Simulation summary

| Compound | Symmetry | Functional | Cell volume (Z = 1) [Å³] |
|---|---|---|---|
| NaAu3ZrTe4 | #111 | DFT-r2SCAN | 275.5 |